Calculated properties

[r²SCAN] In12CoLa4 (space group Im-3m, no. 229): energy above the convex hull = 30 meV atom⁻¹, crystal binding energy relative to isolated atoms = 3.43 eV/atom, N(EF) = 0.41 per eV per atom, band-structure Sommerfeld coefficient γ_band = 16.3 mJ/(mol K²), density = 7.62 g/cc
[r²SCAN] ordered Sr0.75Ca0.25Ir2 (space group R3m, no. 160): energy above the convex hull = 50 meV atom⁻¹, crystal binding energy relative to isolated atoms = 5.74 eV/atom, N(EF) = 0.64 per eV per atom, band-structure Sommerfeld coefficient γ_band = 4.56 mJ/(mol K²), density = 13.6 g/cc, spin-orbit-corrected formation energy per atom = -0.379 eV/atom
[r2SCAN+rVV10] Y5Ge2Bi2 (space group Cmce, no. 64): energy above the convex hull = 5 meV atom⁻¹, crystal binding energy relative to isolated atoms = 4.93 eV/atom, N(EF) = 0.67 per eV per atom, band-structure Sommerfeld coefficient γ_band = 14.31 mJ/(mol K²), density = 6.88 g/cc, spin-orbit-corrected formation energy per atom = -1.038 eV/atom
[PBEsol+DMFT] Fe2RuZr3(101) surface (space group P4/mmm, no. 123), 6.0 Å thick film: electronic specific-heat coefficient γ = 34.944 mJ/(mol K²)
[PBEsol+DMFT] CoMo5Ti2 (space group Pmmm, no. 47), uniaxially strained by +1% along [100]: electronic specific-heat coefficient γ = 19.288 mJ/(mol K²)
[r²SCAN] fluorite-type HgF2: CV,m at 50 K = 22.8 J/(mol K), CV,m at 100 K = 44.1 J/(mol K), CV,m at 200 K = 63.0 J/(mol K), CV,m at 298 K = 69.0 J/(mol K), CV,m at 600 K = 73.2 J/(mol K), CV,m at 1000 K = 74.4 J/(mol K)
[r²SCAN] Tl2AlCr2S6 (space group C2/m): energy above the convex hull = 58 meV atom⁻¹, crystal binding energy relative to isolated atoms = 3.84 eV/atom, N(EF) = 0.24 per eV per atom, band-structure Sommerfeld coefficient γ_band = 6.3 mJ/(mol K²), density = 5.17 g/cc, spin-orbit-corrected formation energy per atom = -0.859 eV/atom
[r²SCAN] Ta2W (space group I4/mmm): wavenumber of the lowest-lying optical phonon at the Brillouin zone centre (negative if imaginary) = 144.7 cm^-1, directionally averaged linear coefficient of thermal expansion (CTE) at room temperature = 5.547 10⁻⁶/K, thermodynamic Grüneisen parameter γth at room temperature = 1.642, Cp at room temperature = 74.46 J/(mol K), third-law entropy at 298.15 K = 110.85 J/(mol K)
[GGA-PBEsol] Ti2ZrAl5 (space group I4/mmm): wavenumber of the lowest-lying optical phonon at the Brillouin zone centre (negative if imaginary) = 159.5 cm^-1, directionally averaged linear coefficient of thermal expansion (CTE) at room temperature = 9.677 10⁻⁶/K, thermodynamic Grüneisen parameter γth at room temperature = 1.457, Cp at room temperature = 182.16 J/(mol K), third-law entropy at 298.15 K = 190.80 J/(mol K)
[r²SCAN] Nb2MnCo9 (space group P4/mmm): energy above the convex hull = 123 meV atom⁻¹, crystal binding energy relative to isolated atoms = 4.86 eV/atom, N(EF) = 0.70 per eV per atom, band-structure Sommerfeld coefficient γ_band = 19.8 mJ/(mol K²), density = 8.97 g/cc
[r2SCAN+rVV10] LiH2F3 (space group Pnma, no. 62): CV,m at 50 K = 13.2 J/(mol K), CV,m at 100 K = 41.4 J/(mol K), CV,m at 200 K = 74.4 J/(mol K), CV,m at 298 K = 91.2 J/(mol K), CV,m at 600 K = 117.0 J/(mol K), CV,m at 1000 K = 132.0 J/(mol K)
[r²SCAN] Ru2ScSi2 (space group I4/mmm, no. 139): energy above the convex hull = 26 meV atom⁻¹, crystal binding energy relative to isolated atoms = 6.04 eV/atom, N(EF) = 0.48 per eV per atom, band-structure Sommerfeld coefficient γ_band = 5.70 mJ/(mol K²), density = 6.43 g/cc
[r²SCAN] In2Zn15Sr2 (space group R-3m, no. 166): energy above the convex hull = 86 meV atom⁻¹, crystal binding energy relative to isolated atoms = 1.79 eV/atom, N(EF) = 0.22 per eV per atom, band-structure Sommerfeld coefficient γ_band = 9.7 mJ/(mol K²), density = 6.95 g/cc
[r²SCAN] Bi2CoZr6 (space group P-62m, no. 189): energy above the convex hull = 0.0 meV atom⁻¹, crystal binding energy relative to isolated atoms = 5.22 eV/atom, N(EF) = 0.66 per eV per atom, band-structure Sommerfeld coefficient γ_band = 13.86 mJ/(mol K²), density = 8.57 g/cc, spin-orbit-corrected formation energy per atom = -0.375 eV/atom
[PBEsol+DMFT] FeMo3 (space group Pm-3n, no. 223): electronic specific-heat coefficient γ = 35.400 mJ/(mol K²)
[r²SCAN] InNbRh2 (space group I4/mmm, no. 139): energy above the convex hull = 0.0 meV atom⁻¹, crystal binding energy relative to isolated atoms = 5.45 eV/atom, N(EF) = 0.50 per eV per atom, band-structure Sommerfeld coefficient γ_band = 4.68 mJ/(mol K²), density = 10.71 g/cc